First-principles data

Task: estimate the r2SCAN+rVV10 with HSE06 band edges result for the rhombohedral Cs₂O(101̄4)/cubic BaSnO₃(100) heterointerface.
Answer: valence offset (film less substrate) 1.72 eV and conduction offset (film less substrate) 1.40 eV

Task: estimate the r2SCAN+rVV10 with HSE06 band edges result for the rhombohedral RbTmS₂(101̄4)/tetragonal BaTiO₃(210) heterointerface (remark: 4f levels left out).
Answer: valence offset (film less substrate) 1.11 eV and conduction offset (film less substrate) 1.01 eV